DFT results

Ni2CuGa3 [P-3m1]; PET-OMat-S (machine-learned potential); lowest optical-branch frequency at the BZ center (negative for an imaginary mode): 78.34 1/cm
TiAg8 [I4/mmm]; EAM (force field); bulk modulus B0: 95 GPa
amorphous silicon boron calcium yttrium oxynitride (Si0.53B0.22Ca0.18Y0.07O1.02N0.437); r2SCAN+rVV10 (remark: a learned potential made the glass); electronic dielectric constant: 3.02; static dielectric constant (electronic + ionic): 9.29
Cu2B2Se3S [C2]; GW (G0W0@r2SCAN); renormalisation factor Z at the valence-band maximum: 0.75; QP weight at the CBM: 0.79